Calculated properties

1. Ba3 F12 Y2 [P4/mbm, No. 127]: r²SCAN 298 K rms displacement ⟨u_c²⟩^(1/2) of barium atoms 0.099 Å, rms thermal displacement of Ba atoms normal to the c axis at 298 K 0.103 Å, 298 K rms displacement ⟨u_c²⟩^(1/2) of yttrium atoms 0.080 Å, rms thermal displacement of Y atoms normal to the c axis at 298 K 0.104 Å, 298 K rms displacement ⟨u_c²⟩^(1/2) of fluorine atoms 0.112 Å, rms thermal displacement of F atoms normal to the c axis at 298 K 0.135 Å
2. Cs2PtC2 [P-3m1]: r²SCAN vibrational Helmholtz free energy at 50 K 53 meV per atom, vibrational Helmholtz free energy at 100 K 45 meV per atom, vibrational Helmholtz free energy at 200 K 19 meV per atom, vibrational Helmholtz free energy at 298 K -17 meV per atom, vibrational Helmholtz free energy at 600 K -167 meV per atom, vibrational Helmholtz free energy at 1000 K -420 meV per atom